crystal  symmetry  system  functional  remark  result
monoclinic Cs2I4O11  P21/c  Ho at the Cs position, 4e site (0.37, 0.25, 0.43)  r²SCAN with HSE06 band edges  further charges may be stable  E_ZPL (electron capture, initial charge +1) 2.26 eV; E_rel (e⁻ capture at q = +1) 1.43 eV; emission maximum assuming radiative electron capture by a center of charge +1 0.83 eV; PL FWHM (300 K, electron capture, initial charge +1) 0.69 eV
chalcopyrite MgGeAs2  -  Ge-on-As antisite  r²SCAN with HSE06 band edges  -  E_ZPL (electron capture, initial charge 0) 0.88 eV; E_rel (e⁻ capture at q = 0) 0.23 eV; average vibrational quantum for electron capture by a centre of charge 0 27 meV; Huang–Rhys factor S (lower bound, electron capture, q = 0) 8.5; classical barrier for electron capture by multiphonon emission at a center of charge 0 0.45 eV; emission maximum assuming radiative electron capture by a center of charge 0 0.65 eV
zinc blende GaAs  -  Mo at the Ga position  r²SCAN with HSE06 band edges  -  ZPL (h⁺ capture at q = 0) 0.86 eV; lattice reorganization energy λ (h⁺ capture, initial q = 0) 0.21 eV; average phonon energy ⟨ħω⟩ for hole trapping at a defect of charge 0 21 meV; lower bound on the Huang–Rhys factor S for hole capture in charge state 0 10.1; classical activation barrier to radiationless hole capture at a centre of charge 0 0.49 eV; luminescence band maximum for radiative capture of a hole by the defect with charge 0 0.65 eV
monoclinic Sr2Ge3O8  C2/m  missing O atom, crystallographic position 8j, x/a = 0.09, y/b = 0.22, z/c = 0.88  r²SCAN with HSE06 band edges  further charges may be stable  ZPL (h⁺ capture at q = 0) 2.42 eV; lattice reorganization energy λ (h⁺ capture, initial q = 0) 1.35 eV; average phonon energy ⟨ħω⟩ for hole trapping at a defect of charge 0 45 meV; lower bound on the Huang–Rhys factor S for hole capture in charge state 0 29.9; classical activation barrier to radiationless hole capture at a centre of charge 0 0.21 eV; luminescence band maximum for radiative capture of a hole by the defect with charge 0 1.07 eV
In2Te5(I)  Cc  Te vacancy, site 4a at 0.49 0.27 0.74  r²SCAN+rVV10 with HSE06 band edges  further charges may be stable  ZPL (h⁺ capture at q = -1) 0.96 eV; lattice reorganization energy λ (h⁺ capture, initial q = -1) 0.33 eV; average phonon energy ⟨ħω⟩ for hole trapping at a defect of charge -1 9 meV; lower bound on the Huang–Rhys factor S for hole capture in charge state -1 37.4; classical activation barrier to radiationless hole capture at a centre of charge -1 0.30 eV; luminescence band maximum for radiative capture of a hole by the defect with charge -1 0.63 eV
rhombohedral CsSbF6  R-3  Ge at the Sb position  r²SCAN with HSE06 band edges  further charges may be stable  E_ZPL (electron capture, initial charge 0) 3.54 eV; E_rel (e⁻ capture at q = 0) 2.51 eV; average vibrational quantum for electron capture by a centre of charge 0 55 meV; Huang–Rhys factor S (lower bound, electron capture, q = 0) 45.5; classical barrier for electron capture by multiphonon emission at a center of charge 0 0.11 eV; emission maximum assuming radiative electron capture by a center of charge 0 1.03 eV
sinoite (Si2ON2)  -  Sb at the Si position  r²SCAN with HSE06 band edges  further charges may be stable  E_ZPL (electron capture, initial charge 0) 3.04 eV; E_rel (e⁻ capture at q = 0) 1.21 eV; average vibrational quantum for electron capture by a centre of charge 0 79 meV; Huang–Rhys factor S (lower bound, electron capture, q = 0) 15.3; classical barrier for electron capture by multiphonon emission at a center of charge 0 0.70 eV; emission maximum assuming radiative electron capture by a center of charge 0 1.83 eV
cubic ordered Mg0.125Zn0.875Se  F-43m  Zn-on-Se antisite, 16e site (0.63, 0.63, 0.63)  r²SCAN with HSE06 band edges  -  ZPL (h⁺ capture at q = +1) 1.33 eV; lattice reorganization energy λ (h⁺ capture, initial q = +1) 0.50 eV; average phonon energy ⟨ħω⟩ for hole trapping at a defect of charge +1 18 meV; classical activation barrier to radiationless hole capture at a centre of charge +1 0.34 eV; luminescence band maximum for radiative capture of a hole by the defect with charge +1 0.83 eV; full width at half maximum of the emission band at room temperature for hole capture at charge +1 0.39 eV